formula & space group & functional & result \\
\hline
Sr2Ni4Mg5Zn & Cmmm & r2SCAN-L & cell volume V 472.0 Å³; number of formula units Z 2 \\
B2 ScIr & - & AM05 & cell volume V 32.32 Å³; number of atoms in the cell 2; volume per atom 16.16 Å³ \\
Nb4MnFe5Al2 & Amm2 & r²SCAN & cell volume V (24 atoms) 331.9 Å³; volume per atom 13.83 Å³ \\
Lu2InGaO6 & P-6m2 & PBE & cell volume V (10 atoms) 130.9 Å³ \\
Sn4Ge9Si3 & P3m1 & PBEsol & cell volume V 400.9 Å³; number of formula units Z 1 \\
Ag3AuS2 & R32 & SG4 & cell volume V (hexagonal axes, Z = 3) 410.1 Å³ \\
MgCd5Hg2Se8 & Cm & r²SCAN & cell volume V 918.0 Å³; number of atoms in the cell 32 \\
Mg2Pd6B & Fm-3m & r²SCAN & cell volume V (36 atoms) 523.6 Å³ \\
rock salt AgF & Fm-3m & PBEsol & cell volume V 116.2 Å³; number of formula units Z 4 \\
Fr4Pd2Br5Cl3 & Pmm2 & r2SCAN+rVV10 & cell volume V (14 atoms) 570.6 Å³ \\
MgCdAl3GaO8 & R3m & MACE-MPA-0+D3(BJ) (machine-learned potential) & cell volume V (hexagonal axes) 434.4 Å³; number of atoms in the cell 42 \\
Pb3S2Te & Immm & PBEsol & cell volume V 339.4 Å³; number of atoms in the cell 12 \\
TaCuAg & P4/nmm & r2SCAN-L & cell volume V (6 atoms) 95.92 Å³ \\
Ba2CrS4 & Pnma & r2SCAN+rVV10 & cell volume V (28 atoms) 729.7 Å³ \\
rock salt AlP & Fm-3m & MACE-MPA-0 (machine-learned potential) & cell volume V (Z = 4) 130.0 Å³ \\
MgAl2O4 spinel & Fd-3m & r2SCAN+rVV10 & cell volume V (Z = 8) 525.8 Å³ \\
MgAg2GeSe4 & C2 & MACE-MPA-0 (machine-learned potential) & cell volume V (Z = 2) 427.0 Å³ \\
YPSe3S & P-1 & r2SCAN+rVV10 & cell volume V 309.8 Å³; number of formula units Z 2 \\
Pb2SSe & P4mm & PBEsol & cell volume V (4 atoms) 108.3 Å³ \\
Cr3Si & Pm-3n & HSE06 & cell volume V (Z = 2) 87.99 Å³ \\
TiTa2NbC4 & Cm & SevenNet-l3i5 (machine-learned potential) & cell volume V 176.6 Å³; number of atoms in the cell 16 \\
PtZnSn2 & P-3m1 & PET-OMAD-S (machine-learned potential) & cell volume V (4 atoms) 83.02 Å³ \\
SrPdSn3 & Fmm2 & r²SCAN & cell volume V (20 atoms) 526.7 Å³ \\
RaZnCm2S5 & I4/mcm & r²SCAN & cell volume V (36 atoms) 844.6 Å³; volume per atom 23.46 Å³ \\